At the DFT-r2SCAN level, CsGa2F7 (P4/mmm, no. 123) shows a total magnetic moment per formula unit of 0.00 μB.
According to r²SCAN+rVV10, Hf2CSb (P6_3/mmc, no. 194) has a net moment of 0.00 μB/formula unit.
According to r²SCAN+rVV10, NaCrTiS4 (Pm, no. 6) has a total spin moment of 0.00 μB per formula unit.
According to r²SCAN+U, Na2ScCrF8 (Cmmm, no. 65) has a magnetic moment of 3.0 μB/formula unit.